r2SCAN+rVV10 shifted to the HSE06 gap gives CsAtCl<sub>2</sub> (space group R-3m, #166) a refractive index at 589 nm (across c) of 1.77 and a refractive index at 589 nm (along c) of 2.40.
r2SCAN+U gives orthorhombic perovskite CeLuO<sub>3</sub> a magnetisation of 0.16 T.
r²SCAN gives VNi6Ir2 (space group C2/m) a net moment of 0.41 μB/atom.
r2SCAN+U shifted to the HSE06 gap predicts that Ca<sub>2</sub>FeCrO<sub>5</sub> (space group Pnma, #62) has a refractive index at long wavelengths of 2.01, an electronic permittivity of 4.03, a refractive index at 589 nm of 2.07, a birefringence at long wavelengths of 0.079, a birefringence at 589 nm of 0.104 and a Abbe number of 22.
r2SCAN+rVV10 predicts that Cd<sub>4</sub>Al<sub>6</sub>Te<sub>13</sub> (space group I-43m, #217) has a volume of 37.3 Å³/atom.
r2SCAN+rVV10 predicts that CeVSb<sub>3</sub> (space group Pbcm, #57) has a states at Fermi level with spin-orbit coupling of 0.53 per eV per atom.
r²SCAN predicts that Sr<sub>2</sub>TaN<sub>3</sub> (space group Cmc2<sub>1</sub>, #36) has a quadrupole coupling size (Ta) of 1476 MHz and a highest NQR line (Ta) of 310 MHz.
r²SCAN predicts that MgCdTeSe (space group P4/mmm, #123) has a density of states within about 0.2 eV of the Fermi level of 0.094 states/eV per atom.